DFT results

RbBaGdH6 in P21; r2SCAN meta-GGA; magnetic moment: 0.00 μB/formula unit
W7Rh2Al in P4/mmm; r2SCAN meta-GGA; total magnetic moment per formula unit: 0.00 μB